## Ga2AsSb (P3m1)
WC results
volume of the conventional unit cell (12 atoms): 314.3 Å³

## PbFe2Si (P4/mmm, no. 123)
MACE-MPA-0 (machine-learned potential) results
volume of the conventional unit cell: 63.36 Å³
number of formula units Z: 1

## VRuBi2O6 (P4/mmm, no. 123)
GGA-PBEsol results
volume of the conventional unit cell: 117.8 Å³
number of formula units Z: 1

## AgReO4 (I41/a)
r²SCAN results
volume of the conventional unit cell (Z = 4): 333.6 Å³

## AlB2-type ScB2 (P6/mmm, no. 191)
GGA-PBEsol results
volume of the conventional unit cell (Z = 1): 29.48 Å³

## CuScSi (P-62m, no. 189)
r²SCAN results
volume of the conventional unit cell (9 atoms): 138.8 Å³

## beta-In2Se3
r2SCAN+rVV10 results
volume of the conventional unit cell (hexagonal axes, 15 atoms): 381.3 Å³

## GeBiSbTe4 (I-4m2, no. 119)
AM05 results
volume of the conventional unit cell: 443.2 Å³
number of atoms in the cell: 14

## LaCo2BSi (I4mm)
r²SCAN results
volume of the conventional unit cell: 148.6 Å³
number of atoms in the cell: 10

## C40 TaSi2
PET-MAD-S 1.6 (machine-learned potential) results
volume of the conventional unit cell (9 atoms): 128.0 Å³

## α-CsPbI3 (Pm-3m)
MACE-MPA-0 (machine-learned potential) results
volume of the conventional unit cell: 263.4 Å³
number of formula units Z: 1

## Mo2NbTa (P4/mmm, no. 123)
r²SCAN results
volume of the conventional unit cell: 66.59 Å³
number of atoms in the cell: 4
volume per atom: 16.65 Å³

## TcV3B4 (Imm2, no. 44)
r²SCAN results
volume of the conventional unit cell: 146.2 Å³
number of formula units Z: 2

## Ag2MgSiTe4 (I-4, no. 82)
PET-MAD-S 1.6 (machine-learned potential) results
volume of the conventional unit cell (16 atoms): 499.6 Å³

## ReKN2 (P6_3/mmc, no. 194)
r²SCAN results
volume of the conventional unit cell (Z = 2): 95.60 Å³
volume per atom: 11.95 Å³

## Sn2Si5Ge (Pm)
GGA-PBEsol results
volume of the conventional unit cell (8 atoms): 189.6 Å³
volume per atom: 23.70 Å³

## Pt3CoMg4Sb4 (P-43m, no. 215)
r²SCAN results
volume of the conventional unit cell: 241.2 Å³
number of formula units Z: 1

## GaInAg2O4 (P2/m, no. 10)
HSE results
volume of the conventional unit cell (8 atoms): 107.0 Å³

## Zn3SnS4 (Cmmm, no. 65)
GGA-PBEsol results
volume of the conventional unit cell: 281.5 Å³
number of formula units Z: 2

## PbSiO4 (C222_1, no. 20)
LDA results
remark: doubtful: it relaxed to a cell whose proportions differ from the given one's by over 8%
volume of the conventional unit cell: 326.1 Å³
number of atoms in the cell: 24
volume per atom: 13.59 Å³

## Cu4GdLi (F-43m, no. 216)
r²SCAN results
volume of the conventional unit cell (24 atoms): 359.8 Å³

## AlMnMg (Pmmm, no. 47)
N12 results
volume of the conventional unit cell (3 atoms): 51.98 Å³

## V2NiS4 (P-3m1, no. 164)
r2SCAN+U+rVV10 results
volume of the conventional unit cell: 114.3 Å³
number of atoms in the cell: 7

## Hg2In2PaI6 (C2/m)
r2SCAN+rVV10 results
volume of the conventional unit cell (Z = 2): 936.1 Å³
volume per atom: 42.55 Å³

## Al2GaCu9 (P4/mmm, no. 123)
r²SCAN results
volume of the conventional unit cell: 145.2 Å³
number of atoms in the cell: 12
volume per atom: 12.10 Å³

## TiRu4Ta3 (I4/mmm, no. 139)
GGA-PBEsol results
volume of the conventional unit cell: 242.5 Å³
number of atoms in the cell: 16

## Be7SiN6 (Pmm2, no. 25)
r²SCAN results
volume of the conventional unit cell (14 atoms): 100.8 Å³

## SnGeSeS (Pmn2_1, no. 31)
rev-vdW-DF2 results
volume of the conventional unit cell: 192.1 Å³
number of formula units Z: 2

## kagome Sn2Fe3
GGA-PBE results
volume of the conventional unit cell (hexagonal axes): 487.2 Å³
number of formula units Z: 6

## InY3Mg2 (P-3m1, no. 164)
r²SCAN results
volume of the conventional unit cell: 162.3 Å³
number of atoms in the cell: 6
volume per atom: 27.04 Å³

## Ca2AsI (R-3m, no. 166)
r2SCAN+rVV10 results
volume of the conventional unit cell (hexagonal axes, 12 atoms): 365.2 Å³

## AmFeTeO6 (P-31c, no. 163)
r2SCAN+U results
volume of the conventional unit cell (Z = 2): 236.2 Å³